{"compound": "a-Ge19Se81", "method": "r²SCAN+rVV10", "remark": "a learned potential made the glass", "Born effective charge averaged over Ge atoms [e]": 2.35, "Born effective charge averaged over Se atoms [e]": -0.55}
{"compound": "a-Si0.83Al0.17O1.775N0.093", "method": "r²SCAN+rVV10", "remark": "a learned potential made the glass", "Born effective charge averaged over Al atoms [e]": 2.71, "Born effective charge averaged over N atoms [e]": -1.96, "Born effective charge averaged over O atoms [e]": -1.66, "Born effective charge averaged over Si atoms [e]": 3.21}
{"compound": "amorphous 63SnO2·23.3Ga2O3·13.7In2O3", "method": "r²SCAN+rVV10", "remark": "a learned potential made the glass", "Born effective charge averaged over Ga atoms [e]": 3.07, "Born effective charge averaged over In atoms [e]": 3.34, "Born effective charge averaged over O atoms [e]": -2.06, "Born effective charge averaged over Sn atoms [e]": 4.04}
{"compound": "amorphous In31Sn27Ga23Zn19 oxide", "method": "r²SCAN+rVV10", "remark": "a learned potential made the glass", "Born effective charge averaged over Ga atoms [e]": 2.98, "Born effective charge averaged over In atoms [e]": 3.28, "Born effective charge averaged over O atoms [e]": -2.09, "Born effective charge averaged over Sn atoms [e]": 4.01, "Born effective charge averaged over Zn atoms [e]": 2.20}
{"compound": "amorphous 65.9SnO2·13.6In2O3·20.5MgO", "method": "r²SCAN+rVV10", "remark": "a learned potential made the glass", "Born effective charge averaged over In atoms [e]": 3.29, "Born effective charge averaged over Mg atoms [e]": 2.14, "Born effective charge averaged over O atoms [e]": -2.06, "Born effective charge averaged over Sn atoms [e]": 4.03}
{"compound": "amorphous 83TiO2·17ZrO2", "method": "r²SCAN+rVV10", "remark": "a learned potential made the glass", "Born effective charge averaged over O atoms [e]": -2.68, "Born effective charge averaged over Ti atoms [e]": 5.31, "Born effective charge averaged over Zr atoms [e]": 5.63}
{"compound": "amorphous B52Si48 oxide", "method": "r²SCAN+rVV10", "remark": "a learned potential made the glass", "Born effective charge averaged over B atoms [e]": 2.22, "Born effective charge averaged over O atoms [e]": -1.57, "Born effective charge averaged over Si atoms [e]": 3.26}
{"compound": "amorphous Ta58Ge30Zr12 oxide", "method": "r²SCAN+rVV10", "remark": "a learned potential made the glass", "Born effective charge averaged over Ge atoms [e]": 3.80, "Born effective charge averaged over O atoms [e]": -2.25, "Born effective charge averaged over Ta atoms [e]": 5.80, "Born effective charge averaged over Zr atoms [e]": 5.28}